Calculated properties

Compound; Symmetry; Case; Theory; Result
Ti2SiWC4; P3m1, No. 156; -; PBEsol+DMFT; Sommerfeld parameter γ 10.464 mJ/(mol K²)
Ba2Au5Ga2; P4/mmm, No. 123; -; r²SCAN; "E_hull 108 meV/atom; cohesion energy 3.54 eV per atom; D(EF) 0.33 per eV per atom; unrenormalised electronic heat capacity coefficient 6.93 mJ/(mol K²); ρ 10.54 g/cc; ΔHf (incl. SOC) -0.540 eV per atom"
CuAuGa2Se4; I-42m, No. 121; -; r²SCAN; "E_hull 68 meV/atom; cohesion energy 3.34 eV per atom; D(EF) 0.005 per eV per atom; unrenormalised electronic heat capacity coefficient 0.096 mJ/(mol K²); ρ 6.42 g/cc; ΔHf (incl. SOC) -0.451 eV per atom"
Co4GaSe8; F-43m, No. 216; -; PBEsol+DMFT; Sommerfeld parameter γ 25.99 mJ/(mol K²)
La4AuIn3; P4/mmm; -; r²SCAN; "E_hull 37 meV/atom; cohesion energy 3.98 eV per atom; D(EF) 0.82 per eV per atom; unrenormalised electronic heat capacity coefficient 15.44 mJ/(mol K²); ρ 7.62 g/cc; ΔHf (incl. SOC) -0.690 eV per atom"
OsB; P-6m2; -; PBEsol, harmonic, at constant volume; constant-volume heat capacity at 298 K (PBEsol, harmonic approximation) 36.4 J/(mol K)
Cs3AuO; P63/mmc, No. 194; -; r²SCAN+rVV10; "CV at 50 K 83.0 J/(mol K); CV at 100 K 104.5 J/(mol K); CV at 200 K 117.5 J/(mol K); CV at 298 K 121.5 J/(mol K); CV at 600 K 124.0 J/(mol K); CV at 1000 K 124.5 J/(mol K)"
Y5Ge3; P63/mcm, No. 193; -; r²SCAN, harmonic; "edge wavenumber ratio ν_high/ν_low for the first gap in the r2SCAN lattice vibration spectrum (1 in the absence of a gap) 1; zero-point energy (ZPE) calculated with r2SCAN 25.2 meV/atom; lattice vibrational entropy (r2SCAN, T = 298 K) 300.0 J/(mol K)"
Sn6PTe3Se2; C2/m, No. 12; -; r²SCAN+rVV10; "E_hull 46 meV/atom; cohesion energy 3.37 eV per atom; D(EF) 0.31 per eV per atom; unrenormalised electronic heat capacity coefficient 8.8 mJ/(mol K²); ρ 6.35 g/cc; ΔHf (incl. SOC) -0.256 eV per atom"
Zr2SiN4; Fddd, No. 70; -; PET-MAD, harmonic, on a structure that the potential relaxed and DFT didn't; "ω_upper/ω_lower of the lowest phonon gap (MLIP, 1 if none) 1; vibrational zero-point energy calculated with a machine learning force field 84.0 meV/atom; vibrational contribution to the entropy at T = 298 K (ML potential) 102.9 J/(mol K)"
half-Heusler ZrRuSb; -; -; r²SCAN; "E_hull 60 meV/atom; cohesion energy 5.51 eV per atom; D(EF) 1.32 per eV per atom; unrenormalised electronic heat capacity coefficient 9.33 mJ/(mol K²); ρ 8.29 g/cc; ΔHf (incl. SOC) -0.661 eV per atom"
TaNb5; Cmmm; -; r²SCAN; "E_hull 3 meV/atom; cohesion energy 6.69 eV per atom; D(EF) 1.41 per eV per atom; unrenormalised electronic heat capacity coefficient 19.98 mJ/(mol K²); ρ 9.91 g/cc; ΔHf (incl. SOC) -0.001 eV per atom"
Hf2VC3; P-3m1, No. 164; (10-10) surface plane, 8.2 Å thin film; PBEsol+DMFT; Sommerfeld parameter γ 7.494 mJ/(mol K²)
oxammite ((NH4)2C2O4·H2O); -; -; r²SCAN+rVV10; "CV at 50 K 38 J/(mol K); CV at 100 K 86 J/(mol K); CV at 200 K 150 J/(mol K); CV at 298 K 194 J/(mol K); CV at 600 K 285 J/(mol K); CV at 1000 K 357 J/(mol K)"
ZrIrSn; P-62c, No. 190; -; r²SCAN; "E_hull 0.0 meV/atom; cohesion energy 6.19 eV per atom; D(EF) 0.42 per eV per atom; unrenormalised electronic heat capacity coefficient 2.97 mJ/(mol K²); ρ 11.59 g/cc; ΔHf (incl. SOC) -0.827 eV per atom"
Nb2BiS6; C2/m, No. 12; (001) in-plane biaxial strain of -1%; PBEsol+DMFT; Sommerfeld parameter γ 3.276 mJ/(mol K²)
Cu3Ni; Pm-3m, No. 221; -; PBEsol+DMFT; Sommerfeld parameter γ 5.836 mJ/(mol K²)
Ca2La3Rh2; C2/m, No. 12; -; r²SCAN; "E_hull 30 meV/atom; cohesion energy 4.30 eV per atom; D(EF) 0.63 per eV per atom; unrenormalised electronic heat capacity coefficient 10.36 mJ/(mol K²); ρ 5.47 g/cc"
Ti6Ge5; Ibam, No. 72; -; r²SCAN; "CV at 50 K 51 J/(mol K); CV at 100 K 145 J/(mol K); CV at 200 K 227 J/(mol K); CV at 298 K 251 J/(mol K); CV at 600 K 268 J/(mol K); CV at 1000 K 272 J/(mol K)"
ZnAl3O5; P21/c, No. 14; -; PET-MAD, harmonic, on a structure that the potential relaxed and DFT didn't; "ω_upper/ω_lower of the lowest phonon gap (MLIP, 1 if none) 1; vibrational zero-point energy calculated with a machine learning force field 83.4 meV/atom; vibrational contribution to the entropy at T = 298 K (ML potential) 120.6 J/(mol K)"
La2CuAg; Pmc21, No. 26; -; r²SCAN; "E_hull 16 meV/atom; cohesion energy 3.86 eV per atom; D(EF) 0.54 per eV per atom; unrenormalised electronic heat capacity coefficient 5.08 mJ/(mol K²); ρ 6.97 g/cc"
CuFe(PO4)2; P1; -; r²SCAN+U; "E_hull 113 meV/atom; D(EF) 0.14 per eV per atom; unrenormalised electronic heat capacity coefficient 4.1 mJ/(mol K²); ρ 3.64 g/cc"
La2NiZn; P21/m; -; r²SCAN, harmonic, at constant volume; lattice specific heat at 298 K in the harmonic approximation (r2SCAN) 97.6 J/(mol K)
BaLaSbO5; Pnma; -; PET-MAD, harmonic, on a structure that the potential relaxed and DFT didn't; "ω_upper/ω_lower of the lowest phonon gap (MLIP, 1 if none) 1; vibrational zero-point energy calculated with a machine learning force field 55.9 meV/atom; vibrational contribution to the entropy at T = 298 K (ML potential) 188.0 J/(mol K)"
MgPd6In; P-6m2, No. 187; -; r²SCAN; "E_hull 24 meV/atom; cohesion energy 4.05 eV per atom; D(EF) 0.85 per eV per atom; unrenormalised electronic heat capacity coefficient 16.16 mJ/(mol K²); ρ 10.31 g/cc"
Sc2Ni3; Cmce, No. 64; -; r²SCAN, quasi-harmonic to first order, at constant pressure, with the electrons' part, if any; heat capacity at constant pressure at 300 K (r2SCAN) 121.5 J/(mol K)
CaLaCuZn; F-43m, No. 216; -; r²SCAN; "E_hull 39 meV/atom; cohesion energy 3.04 eV per atom; D(EF) 0.64 per eV per atom; unrenormalised electronic heat capacity coefficient 6.00 mJ/(mol K²); ρ 5.28 g/cc"
FeRh2S4; P-1, No. 2; under uniaxial strain of +1% in the [001] direction; PBEsol+DMFT; Sommerfeld parameter γ 21.007 mJ/(mol K²)
LaMg2Pd4Al; R-3m, No. 166; -; r²SCAN; "E_hull 61 meV/atom; cohesion energy 4.17 eV per atom; D(EF) 0.47 per eV per atom; unrenormalised electronic heat capacity coefficient 8.88 mJ/(mol K²); ρ 7.20 g/cc"
Ir2NiGa; P4/mmm, No. 123; -; r²SCAN; "E_hull 18 meV/atom; cohesion energy 5.66 eV per atom; D(EF) 0.57 per eV per atom; unrenormalised electronic heat capacity coefficient 5.32 mJ/(mol K²); ρ 16.23 g/cc; ΔHf (incl. SOC) -0.208 eV per atom"
CaCuIn4; Cmcm, No. 63; -; r²SCAN; "E_hull 17 meV/atom; cohesion energy 2.91 eV per atom; D(EF) 0.28 per eV per atom; unrenormalised electronic heat capacity coefficient 4.02 mJ/(mol K²); ρ 6.74 g/cc"
Ca2In; P63/mmc; -; r²SCAN; "E_hull 26 meV/atom; cohesion energy 2.63 eV per atom; D(EF) 1.16 per eV per atom; unrenormalised electronic heat capacity coefficient 8.22 mJ/(mol K²); ρ 3.40 g/cc"